Simulation summary

HfFeSn (space group P-62m) was studied in DFT-r2SCAN, where its largest on-site spin moment (sphere-integrated) equals 2.10 μB. Within r²SCAN+rVV10, with independent particles, Hf4SbN4Br2 (space group R-3m) (gap: HSE06, wavelength: 248, period: 100, width: 30, height: 150) is found to have a film n at 248 nm of 2.70 and a film k at 248 nm of 1.44.